| Compound | Space group | Method | Mean nearest-neighbour (NN) distance of platinum for a coordination number of 7 [Å] | Mean nearest-neighbour (NN) distance of cobalt for a coordination number of 7 [Å] |
|---|---|---|---|---|
| CoPtAl2 | P21 | DFT (r2SCAN) | 2.567 | 2.534 |